{"formula": "intermetallic Mn3Co6Ga2Sn", "sg": "P-3m1", "xc": "DFT-PBEsol", "conventional cell volume (12 atoms) [Å³]": 140.8, "volume per atom [Å³]": 11.74}
{"formula": "Ba3Se2Po", "sg": "P-3m1", "xc": "PET-MAD-S 1.6+D3(BJ) (machine-learned potential)", "volume of the unit cell [Å³]": 231.9, "number of atoms in the cell": 6, "volume per atom [Å³]": 38.65}
{"formula": "Na7B3N3Cl7", "sg": "Pmm2", "xc": "DFT-r2SCAN", "unit cell volume (40 atoms) [Å³]": 766.0}
{"formula": "CaLu2O4 (calcium lutetium oxide)", "sg": "Cmcm", "xc": "DFT-r2SCAN", "cell volume V [Å³]": 373.0, "number of atoms in the cell": 28, "volume per atom [Å³]": 13.32}
{"formula": "In2NP", "sg": "P3m1", "xc": "SevenNet-0+D3(BJ) (machine-learned potential)", "unit cell volume (8 atoms) [Å³]": 161.9}
{"formula": "La2ScAlO6 (lanthanum scandium aluminum oxide)", "sg": "P4/mmm", "xc": "MACE-MPA-0 (machine-learned potential)", "unit-cell volume (10 atoms) [Å³]": 122.3, "volume per atom [Å³]": 12.23}
{"formula": "R-MnO2", "xc": "r²SCAN+U", "cell volume [Å³]": 119.5, "number of formula units Z": 4}
{"formula": "Cu5S2Se2Te", "sg": "R3m", "xc": "PET-OMat-S (machine-learned potential)", "unit cell volume (hexagonal axes) [Å³]": 604.7, "number of atoms in the cell": 30}
{"formula": "Ba4As2HBr", "sg": "R-3m", "xc": "r²SCAN+D4", "volume of the conventional unit cell (hexagonal axes, Z = 3) [Å³]": 847.0}
{"formula": "Hf6AlAs2 (hafnium aluminum arsenide)", "sg": "P-62m", "xc": "DFT-HSE06", "volume of the conventional unit cell [Å³]": 175.9, "number of atoms in the cell": 9}
{"formula": "MgZnSn2O6 (magnesium zinc tin oxide)", "sg": "R3", "xc": "DFT (LDA)", "unit-cell volume (hexagonal axes) [Å³]": 334.7, "number of atoms in the cell": 30}
{"formula": "PrCrN3 (praseodymium chromium nitride)", "sg": "C2/c", "xc": "MS2", "cell volume V [Å³]": 916.2, "number of atoms in the cell": 60}
{"formula": "VO2(B)", "sg": "C2/m", "xc": "MACE-MPA-0 (machine-learned potential)", "unit-cell volume (Z = 8) [Å³]": 289.0, "volume per atom [Å³]": 12.04}
{"formula": "Ge2VO6", "sg": "C2/c", "xc": "r²SCAN+U", "cell volume (36 atoms) [Å³]": 453.2}
{"formula": "WTe2SO12", "sg": "P-1", "xc": "r²SCAN+D4", "unit cell volume [Å³]": 392.3, "number of atoms in the cell": 32}
{"formula": "Sc2Ga3AlN6 (scandium gallium aluminum nitride)", "sg": "Cmmm", "xc": "DFT-HSE06", "conventional cell volume (Z = 2) [Å³]": 239.4}
{"formula": "C10H8FNO4", "sg": "P-1", "xc": "r²SCAN+rVV10", "unit cell volume (Z = 2) [Å³]": 448.3}
{"formula": "intermetallic PtRh3", "sg": "Pm-3m", "xc": "HSE12s", "unit cell volume [Å³]": 55.15, "number of atoms in the cell": 4, "volume per atom [Å³]": 13.79}
{"formula": "intermetallic V2CoRu", "sg": "P4/mmm", "xc": "r²SCAN+rVV10", "cell volume (4 atoms) [Å³]": 50.67}
{"formula": "Sc2OSI2", "sg": "P21/m", "xc": "vdW-DF-cx", "cell volume V (12 atoms) [Å³]": 305.0}
{"formula": "Eu2MgSiO6", "sg": "Fm-3m", "xc": "DFT-PBE", "unit cell volume [Å³]": 431.6, "number of atoms in the cell": 40}
{"formula": "In5AlN6", "sg": "P3m1", "xc": "PET-OMAD-S (machine-learned potential)", "unit cell volume [Å³]": 176.1, "number of formula units Z": 1}
{"formula": "ordered W0.5Mo0.5O3", "sg": "Pmn21", "xc": "r²SCAN+U", "unit cell volume [Å³]": 214.2, "number of atoms in the cell": 16, "volume per atom [Å³]": 13.39}
{"formula": "intermetallic InSn4Bi", "sg": "C2/m", "xc": "DFT-r2SCAN", "unit cell volume [Å³]": 340.6, "number of atoms in the cell": 12}